{"compound": "Ta3Nb2O11F2", "space_group": "Amm2", "method": "r2SCAN+D4", "magnetic moment [μB/formula unit]": 0.00}
{"compound": "MoO2Br2", "space_group": "Cc", "method": "r2SCAN+rVV10", "magnetic moment [μB/formula unit]": 0.00}
{"compound": "ScFeGe", "space_group": "P-62m", "method": "DFT-PBE", "remark": "other calculations of this phase find no net moment", "magnetic moment [μB/formula unit]": 1.77}
{"compound": "Sc-In compound ScIn", "space_group": "I41/amd", "method": "DFT-r2SCAN", "magnetic moment [μB/formula unit]": 0.00}
{"compound": "Li2US3", "space_group": "C2/m", "method": "DFT-r2SCAN", "magnetic moment [μB/formula unit]": 2.00}
{"compound": "silver manganese palladium sulfide (AgMnPd14S16)", "space_group": "C2", "method": "DFT-r2SCAN", "remark": "the magnetic order is undecided", "magnetic moment [μB/formula unit]": 0.00}
{"compound": "Sr2RuFeO6", "space_group": "C2/m", "method": "OFR2", "remark": "other calculations of this phase find no net moment", "magnetic moment [μB/formula unit]": 6.43}
{"compound": "CePtGe", "space_group": "Amm2", "method": "DFT-r2SCAN", "remark": "the magnetic order is undecided", "magnetic moment [μB/formula unit]": 0.35}
{"compound": "Y-Mg-Co compound Y6Mg23Co", "space_group": "Fm-3m", "method": "DFT-r2SCAN", "magnetic moment [μB/formula unit]": 1.34}
{"compound": "Sc6MnSn2", "space_group": "P-62m", "method": "DFT-r2SCAN", "magnetic moment [μB/formula unit]": 0.27}
{"compound": "thorium bismuth antimonide (Th2BiSb)", "space_group": "P4/mmm", "method": "DFT-r2SCAN", "magnetic moment [μB/formula unit]": 0.00}
{"compound": "MoGe2", "space_group": "P6222", "method": "DFT-r2SCAN", "magnetic moment [μB/formula unit]": 0.00}
{"compound": "Ag3GaSiO5", "space_group": "C2221", "method": "DFT-r2SCAN", "magnetic moment [μB/formula unit]": 0.00}
{"compound": "MnSb4", "space_group": "C2/m", "method": "RPBE", "remark": "other calculations of this phase find no net moment", "magnetic moment [μB/formula unit]": 2.66}
{"compound": "manganese nickel titanium oxide (MnNiTi2O6)", "space_group": "R3", "method": "DFT-PBE", "remark": "not the ground state", "magnetic moment [μB/formula unit]": 7.0}
{"compound": "C2H6SeSCl2", "space_group": "P21", "method": "r2SCAN+rVV10", "magnetic moment [μB/formula unit]": 0.00}
{"compound": "lithium magnesium iodide (Li2MgI4)", "space_group": "I-4", "method": "r2SCAN+rVV10", "magnetic moment [μB/formula unit]": 0.00}
{"compound": "cesium molybdenum fluoride (CsMoF4)", "space_group": "Immm", "method": "DFT-r2SCAN", "magnetic moment [μB/formula unit]": 0.00}
{"compound": "iron nitride (FeN2)", "space_group": "Pnnm", "method": "DFT-r2SCAN", "remark": "doubtful: it relaxed to a cell whose proportions differ from the given one's by over 8%; other calculations of this phase find no net moment", "magnetic moment [μB/formula unit]": 1.77}
{"compound": "Ti4GeSi7", "space_group": "P-1", "method": "DFT-r2SCAN", "magnetic moment [μB/formula unit]": 0.00}
{"compound": "zirconium titanium nitride (ZrTiN2)", "space_group": "R-3m", "method": "DFT-PBEsol", "magnetic moment [μB/formula unit]": 0.00}
{"compound": "indium titanium nitride (In3Ti2N5)", "space_group": "Cmc21", "method": "DFT-r2SCAN", "magnetic moment [μB/formula unit]": 0.00}
{"compound": "Sr-Pb compound Sr2Pb", "space_group": "Pnma", "method": "DFT-r2SCAN", "magnetic moment [μB/formula unit]": 0.00}
{"compound": "iron indium silicide (Fe8In2Si)", "space_group": "C2/m", "method": "DFT-r2SCAN", "magnetic moment [μB/formula unit]": 20.55}